Simulation summary

compound & space group & system & theory & remark & result \\
\hline
monoclinic HfO2 & #14 & magnesium–aluminum defect pair (Mg(Hf)–Al(Hf)) & DFT-HSE06 & the host may rearrange around Al_Hf–Mg_Hf(0) & net spin moment (charge 0) 1 μB \\
GaN & - & iron-for-gallium substitution & DFT-HSE06 & - & net spin moment (charge 0) 5 μB; net spin moment (charge -1) 4 μB \\